PrNi2Si2 [I4/mmm] | PET-OMat-S (machine-learned potential) | unit-cell volume 159.5 Å³ | number of atoms in the cell 10
Ba2Au3Si [Pmm2, no. 25] | BEEF-vdW | conventional cell volume (6 atoms) 174.7 Å³
MoAu5 [P2/m, no. 10] | PBEsol | cell volume 101.2 Å³ | number of atoms in the cell 6 | volume per atom 16.87 Å³
ordered Mg0.5Zn0.5S [Pnma, no. 62] | r2SCAN+D3(BJ) | unit cell volume 313.3 Å³ | number of atoms in the cell 16